- BaSbTe$_{3}$ (space group P2$_{1}$/c): r²SCAN unit cell volume (Z = 4) 744.2 Å³
- KGdO$_{2}$ (space group R$\bar{3}$m): r²SCAN cell volume (hexagonal axes) 199.4 Å³, number of atoms in the cell 12
- Hf$_{2}$GeSiO$_{8}$ (space group I$\bar{4}$): LDA unit cell volume 233.6 Å³, number of formula units Z 2
- zinc-blende AlN: PBE+D4 cell volume V 83.30 Å³, number of formula units Z 4
- CeHf$_{7}$O$_{16}$ (space group P$\bar{1}$): r²SCAN volume of the conventional unit cell (48 atoms) 572.2 Å³, volume per atom 11.92 Å³
- rock-salt GeSe: MACE-MPA-0 (machine-learned potential) unit-cell volume (Z = 4) 181.5 Å³
- CoCuAl$_{3}$ (space group P3m1): PBEsol unit cell volume (5 atoms) 69.19 Å³
- GaAl$_{6}$P$_{6}$As (space group R3m): r²SCAN cell volume (hexagonal axes, Z = 3) 875.0 Å³
- Mg$_{8}$Se$_{5}$S$_{3}$ (space group I4/mmm): PBEsol unit-cell volume (32 atoms) 612.8 Å³
- anti-CdCl2-type Y$_{2}$C: r²SCAN cell volume (hexagonal axes) 208.4 Å³, number of formula units Z 3
- Ti$_{6}$CoN (space group P$\bar{1}$): r²SCAN cell volume V 116.3 Å³, number of atoms in the cell 8, volume per atom 14.54 Å³
- Mg$_{4}$NiPtIn$_{2}$ (space group P$\bar{6}$m2): r²SCAN unit cell volume (8 atoms) 152.3 Å³